Calculated properties

With DFT (r2SCAN), we obtain for Pd5Cu2Au in I4/mmm a mean Bader basin volume V_Bader of Pd of 15.2 Å3, a mean Bader basin volume V_Bader of Cu of 11.1 Å3 and a mean Bader basin volume V_Bader of Au of 17.1 Å3.
Calculations on CrW3V3 in P-1 with DFT (r2SCAN) yield a mean Bader basin volume V_Bader of V of 11.2 Å3, a mean Bader basin volume V_Bader of W of 17.7 Å3 and a mean Bader basin volume V_Bader of Cr of 12.3 Å3.
Calculations on ordered Y3CTe0.5Se1.5 in C2/m with DFT (r2SCAN) yield a mean Bader basin volume V_Bader of Y of 15.5 Å3, a mean Bader basin volume V_Bader of C of 22.8 Å3, a mean Bader basin volume V_Bader of Te of 35.4 Å3 and a mean Bader basin volume V_Bader of Se of 32.0 Å3.
With DFT (r2SCAN), we obtain for Al2Ru3Ge in Cmmm a mean Bader basin volume V_Bader of Ru of 19.3 Å3, a mean Bader basin volume V_Bader of Al of 4.9 Å3 and a mean Bader basin volume V_Bader of Ge of 12.0 Å3.
With DFT (r2SCAN), we obtain for In2Sc3 in R-3m a mean Bader basin volume V_Bader of Sc of 14.4 Å3 and a mean Bader basin volume V_Bader of In of 35.7 Å3.
Calculations on Zn2AgNb in P4/mmm with DFT (r2SCAN) yield a mean Bader basin volume V_Bader of Nb of 16.4 Å3, a mean Bader basin volume V_Bader of Ag of 17.3 Å3 and a mean Bader basin volume V_Bader of Zn of 14.5 Å3.
With DFT (r2SCAN), we obtain for Sr3Al2Si2 in Immm a mean Bader basin volume V_Bader of Sr of 21.7 Å3, a mean Bader basin volume V_Bader of Al of 20.9 Å3 and a mean Bader basin volume V_Bader of Si of 44.4 Å3.
Calculations on BeV2O6 in C2/c with DFT (r2SCAN) yield a mean Bader basin volume V_Bader of Be of 1.4 Å3, a mean Bader basin volume V_Bader of V of 7.8 Å3 and a mean Bader basin volume V_Bader of O of 19.4 Å3.